First-principles data

Compound  Space group  Theory  Mean hole effective mass m$_h$* [m_e]
KNd2AgS4  Cmcm  r2SCAN+rVV10, without spin-orbit coupling, averaged at 300 K, over all directions  0.84
TcP3  Pnma  r2SCAN, averaged at 300 K, over all directions  1.02
LiMgZnAlS$_4$  I$\bar{4}$, #82  r2SCAN, averaged at 300 K, over all directions  1.38